First-principles data

Q: What does r²SCAN+rVV10 give for LiCa2CeTe4 (No. 10)?
A: The nearest-neighbour bond length d(Li–Te) is 3.09 angstrom, the nearest-neighbour bond length d(Ca–Te) is 3.13 angstrom and the nearest-neighbour bond length d(Ce–Te) is 3.14 angstrom.

Q: What does r²SCAN+rVV10 give for Na4La3ScTe8 (No. 166)?
A: The nearest-neighbour bond length d(Sc–Te) is 3.01 angstrom, the nearest-neighbour bond length d(La–Te) is 3.20 angstrom and the nearest-neighbour bond length d(Na–Te) is 3.20 angstrom.

Q: What does r2SCAN meta-GGA give for Zr2Ir9Zn (No. 123)?
A: The distance between nearest iridium atoms is 2.70 angstrom, the nearest-neighbour bond length d(Ir–Zn) is 2.70 angstrom and the nearest-neighbour bond length d(Zr–Ir) is 2.79 angstrom.

Q: What does r²SCAN+U give for CaGeVO5 (No. 15)?
A: The nearest-neighbour bond length d(Ge–O) is 1.75 angstrom, the nearest-neighbour bond length d(V–O) is 1.83 angstrom and the nearest-neighbour bond length d(Ca–O) is 2.38 angstrom.

Q: What does r2SCAN meta-GGA give for LaAgGa6 (P4/mmm)?
A: The distance between nearest gallium atoms is 2.44 angstrom, the nearest-neighbour bond length d(Ag–Ga) is 2.64 angstrom and the nearest-neighbour bond length d(La–Ga) is 3.37 angstrom.

Task: estimate the r2SCAN meta-GGA result for Sr2ZrGeS5 (No. 36).
Answer: nearest-neighbour bond length d(Ge–S) 2.43 angstrom, nearest-neighbour bond length d(Zr–S) 2.48 angstrom and nearest-neighbour bond length d(Sr–S) 2.93 angstrom

Q: What does r²SCAN+rVV10 give for C2H3CdCl2N3S (No. 14)?
A: The nearest-neighbour bond length d(N–H) is 1.01 angstrom, the nearest-neighbour bond length d(C–H) is 1.08 angstrom, the nearest-neighbour bond length d(C–N) is 1.29 angstrom, the nearest-neighbour bond length d(C–S) is 1.72 angstrom, the nearest-neighbour bond length d(Cd–N) is 2.33 angstrom and the nearest-neighbour bond length d(H–Cl) is 2.36 angstrom.

Q: What does r2SCAN meta-GGA give for Hf4AuC2S (No. 187)?
A: The nearest-neighbour bond length d(Hf–C) is 2.28 angstrom, the nearest-neighbour bond length d(Hf–S) is 2.64 angstrom and the nearest-neighbour bond length d(Hf–Au) is 2.94 angstrom.

Q: What does r²SCAN+rVV10 give for Y6GaTe5 (C2/m)?
A: The nearest-neighbour bond length d(Y–Ga) is 2.84 angstrom and the nearest-neighbour bond length d(Y–Te) is 3.07 angstrom.

Q: What does r2SCAN meta-GGA give for HoCr2Al20 (No. 227)?
A: The nearest-neighbour bond length d(Cr–Al) is 2.54 angstrom, the distance between nearest aluminum atoms is 2.69 angstrom and the nearest-neighbour bond length d(Ho–Al) is 3.10 angstrom.

Task: estimate the r2SCAN meta-GGA result for La2BiNF (No. 119).
Answer: nearest-neighbour bond length d(La–F) 2.41 angstrom, nearest-neighbour bond length d(La–N) 2.41 angstrom and nearest-neighbour bond length d(La–Bi) 3.70 angstrom

Task: estimate the r²SCAN+rVV10 result for LiGa3I4 (No. 139).
Answer: nearest-neighbour bond length d(Li–I) 2.97 angstrom and nearest-neighbour bond length d(Ga–I) 3.18 angstrom

Q: What does r2SCAN meta-GGA give for BaAg5Ga2 (Immm)?
A: The nearest-neighbour bond length d(Ag–Ga) is 2.61 angstrom and the nearest-neighbour bond length d(Ba–Ga) is 3.41 angstrom.

Q: What does r2SCAN meta-GGA give for Li2B4O7 (I41cd)?
A: The nearest-neighbour bond length d(B–O) is 1.35 angstrom and the nearest-neighbour bond length d(Li–O) is 1.96 angstrom.

Q: What does r²SCAN+rVV10 give for LiTlPaCl6 (P-31c)?
A: The nearest-neighbour bond length d(Li–Cl) is 2.58 angstrom, the nearest-neighbour bond length d(Pa–Cl) is 2.65 angstrom and the nearest-neighbour bond length d(Tl–Cl) is 3.15 angstrom.

Q: What does r2SCAN meta-GGA give for La5CoAl2 (No. 55)?
A: The nearest-neighbour bond length d(La–Co) is 2.55 angstrom and the nearest-neighbour bond length d(La–Al) is 3.20 angstrom.